* RbHg₂AlTe₄ (P3₁21), temperature: 300: DFT (r2SCAN) κ_L along c at 300 K (r2SCAN-BTE) 0.20 W/(m·K)
* Sr₂Pd₂FeRuGe₄ (C222): optB86b-vdW (remark: doubtful) highest spin moment of any atom 0.000 μ_B
* K₂Zn₃SiAs₄ (C222): G₀W₀@r²SCAN, with spin-orbit coupling where it matters, at 300 K n-type DOS effective mass m_d* at the G₀W₀ level 0.36 m_0
* Hf₂SbAs (R3m): DFT (r2SCAN) ε_2^inter(3 eV) 14, ε_2^inter(5 eV) 10